First-principles data

When 2M-tungsten disulfide in C2/m, No. 12 is calculated with r²SCAN+rVV10, the density is 7.49 g/cm³, the energy above competing phases is 176 meV/atom, the cohesive energy is 5.59 eV/atom and the states at Fermi level is 0.32 per eV per atom. Experimentally, WS2 (P63/mmc) has a cohesive energy of 5.71 eV per atom (heats of formation). Experimentally, WS2 (hexagonal, P63/mmc) has a density of 7.55 g/cm³ (x-ray). We ran optB86b-vdW on RbIn<sub>2</sub>BrCl<sub>2</sub> in Immm, No. 71 and found that its density is 3.74 g/cm³ and its energy above competing phases is 47 meV/atom. We ran r²SCAN+rVV10 on Cs<sub>2</sub>CrCl<sub>6</sub> in Fm-3m, No. 225 and found that its density is 3.43 g/cm³, its energy above competing phases is 31 meV/atom and its cohesive energy is 3.29 eV/atom. We ran r2SCAN meta-GGA on Cs2PdI5Br in Fmm2 and found that its density is 4.86 g/cm³, its energy above competing phases is 16 meV/atom and its cohesive energy is 2.42 eV/atom. When HfZrBe<sub>2</sub>B<sub>2</sub> in Pmmm, No. 47 is calculated with r2SCAN meta-GGA, the density is 7.43 g/cm³, the cohesive energy is 5.95 eV/atom and the states at Fermi level is 0.45 per eV per atom. When Hf<sub>3</sub>Ti<sub>2</sub>N<sub>4</sub>Cl<sub>2</sub> in P-3m1, No. 164 is calculated with DFT (PBE), the density is 8.03 g/cm³, the energy above competing phases is 30 meV/atom, the cohesive energy is 6.53 eV/atom and the states at Fermi level is 0.44 per eV per atom. When CaFeO(BO<sub>3</sub>) in Ama2, No. 40 is calculated with r2SCAN meta-GGA, the density is 3.62 g/cm³, the energy above competing phases is 55 meV/atom and the cohesive energy is 5.99 eV/atom. We ran DFT (PBEsol) on Pd<sub>2</sub>PtCu in Cmmm, No. 65 and found that its density is 14.02 g/cm³ and its states at Fermi level is 0.98 per eV per atom. We ran r2SCAN meta-GGA on LiTlPb<sub>2</sub> in P4/mmm, No. 123 and found that its density is 9.53 g/cm³, its cohesive energy is 2.44 eV/atom and its states at Fermi level is 0.517 per eV per atom. We ran r2SCAN meta-GGA on Cu3In7Sn2S16 in Pmm2 and found that its density is 4.82 g/cm³, its energy above competing phases is 10 meV/atom and its cohesive energy is 3.59 eV/atom. When Nd<sub>4</sub>Cu<sub>3</sub>Sb<sub>4</sub>As<sub>4</sub> in P-42m, No. 111 is calculated with r2SCAN meta-GGA, the density is 7.41 g/cm³, the energy above competing phases is 52 meV/atom and the states at Fermi level is 0.30 per eV per atom. We ran r2SCAN meta-GGA on EuAu<sub>5</sub> in P6/mmm, No. 191 and found that its density is 14.97 g/cm³, its energy above competing phases is -3 meV/atom, its cohesive energy is 3.69 eV/atom and its states at Fermi level is 0.41 per eV per atom. When RaCuSi2O6 in P4/mmm is calculated with r2SCAN meta-GGA, the density is 5.03 g/cm³, the energy above competing phases is 13 meV/atom and the cohesive energy is 5.83 eV/atom. When Ba4Ni3Ge20 in Pm-3n is calculated with r2SCAN meta-GGA, the density is 6.03 g/cm³, the energy above competing phases is 21 meV/atom, the cohesive energy is 4.01 eV/atom and the states at Fermi level is 0.43 per eV per atom. When potassium pentafluoroaluminate in P4/mmm, No. 123 is calculated with r²SCAN+rVV10, the density is 2.66 g/cm³, the energy above competing phases is 22 meV/atom and the cohesive energy is 4.81 eV/atom. Experimentally, K2AlF5 (K2AlF5-2, orthorhombic Pbcn) has a density of 2.959 g/cm³ (single crystal, 293 K, X-ray density, single-crystal X-ray diffraction). When Y<sub>2</sub>Co<sub>3</sub>Ge<sub>5</sub> in Ibam, No. 72 is calculated with r2SCAN meta-GGA, the density is 7.40 g/cm³, the energy above competing phases is 0 meV/atom, the cohesive energy is 4.71 eV/atom and the states at Fermi level is 0.47 per eV per atom. We ran r²SCAN+U on rutile manganese(II) fluoride in P4<sub>2</sub>/mnm, No. 136 and found that its density is 3.89 g/cm³ and its energy above competing phases is -209 meV/atom. Measurements on it find a density of 3.924 g/cm³ (rutile, 293 K, X-ray). When Ba<sub>2</sub>ZnF<sub>6</sub> in I4/mmm, No. 139 is calculated with r2SCAN meta-GGA, the density is 5.56 g/cm³, the energy above competing phases is 4 meV/atom and the cohesive energy is 4.87 eV/atom. We ran r2SCAN meta-GGA on Sr<sub>2</sub>NbMoO<sub>6</sub> in P2<sub>1</sub>/c, No. 14 and found that its density is 5.91 g/cm³, its energy above competing phases is 15 meV/atom, its cohesive energy is 6.17 eV/atom and its states at Fermi level is 0.13 per eV per atom. When AgAu<sub>2</sub> in I4/mcm, No. 140 is calculated with DFT (PBEsol), the density is 15.52 g/cm³, the mean distance to the nearest neighbour is 2.689 Å, the lattice constant a is 6.361 Å, the lattice constant c is 5.307 Å and the mean distance from the Au site to its 15 nearest neighbours is 3.129 Å. When silver bismuth telluride in P3m1, No. 156 is calculated with DFT (PBEsol), the density is 7.76 g/cm³. Measurements on AgBiTe2 (room-temperature phase, hexagonal) find a density of 8.3 g/cm³ (298 K, not thermodynamically stable, X-ray). When Cs2O in Pnma is calculated with r2SCAN meta-GGA, the density is 5.03 g/cm³ and the cohesive energy is 2.46 eV/atom. Measurements on Cs2O (R-3m) find a cohesive energy of 179 kcal/mol, or 2.59 eV per atom (298 K). Measurements on Cs2O (hexagonal, R-3m) find a density of 4.65 g/cm³ (298 K). When DyAs in Fm-3m is calculated with DFT (PBE), the density is 8.01 g/cm³, the energy above competing phases is -370 meV/atom and the states at Fermi level is 0.11 per eV per atom. We ran r2SCAN meta-GGA on CsNaPbTe<sub>2</sub> in I-4m2, No. 119 and found that its density is 4.87 g/cm³, its energy above competing phases is 41 meV/atom and its cohesive energy is 2.73 eV/atom. When La<sub>2</sub>Pd<sub>2</sub>In in P4/mbm, No. 127 is calculated with DFT (PBE), the density is 7.97 g/cm³, the energy above competing phases is -25 meV/atom, the cohesive energy is 4.48 eV/atom and the states at Fermi level is 0.66 per eV per atom. When Ba<sub>2</sub>ScSbO<sub>6</sub> in Fm-3m, No. 225 is calculated with r2SCAN meta-GGA, the density is 6.42 g/cm³, the energy above competing phases is -126 meV/atom and the cohesive energy is 5.72 eV/atom. Experimentally, Ba2ScSbO6 (tetragonal) has a density of 6.54 g/cm³. When Li2MoO4 in Fd-3m is calculated with r2SCAN meta-GGA, the density is 3.88 g/cm³, the energy above competing phases is 15 meV/atom and the cohesive energy is 5.19 eV/atom. When Li2MoO4 (R-3) is measured, the density is 3.03 g/cm³ (single crystal). We ran r²SCAN+rVV10 on Sc<sub>3</sub>C<sub>2</sub>Cl in P-3m1, No. 164 and found that its density is 3.62 g/cm³, its energy above competing phases is -62 meV/atom and its cohesive energy is 6.14 eV/atom. When CaNi<sub>2</sub>Si<sub>2</sub> in I4/mmm, No. 139 is calculated with r²SCAN+rVV10, the density is 4.73 g/cm³, the cohesive energy is 4.99 eV/atom and the states at Fermi level is 0.538 per eV per atom. We ran r2SCAN meta-GGA on KPt<sub>2</sub>IrS<sub>6</sub> in C2/m, No. 12 and found that its density is 5.47 g/cm³, its energy above competing phases is -30 meV/atom and its cohesive energy is 4.39 eV/atom. We ran r2SCAN meta-GGA on Tm2NiAs2 in P63/mmc and found that its density is 9.23 g/cm³, its energy above competing phases is 28 meV/atom and its states at Fermi level is 0.21 per eV per atom. When V<sub>5</sub>IrSi<sub>2</sub> in Pmmm, No. 47 is calculated with r2SCAN meta-GGA, the density is 8.16 g/cm³, the energy above competing phases is 38 meV/atom, the cohesive energy is 5.59 eV/atom and the states at Fermi level is 0.64 per eV per atom.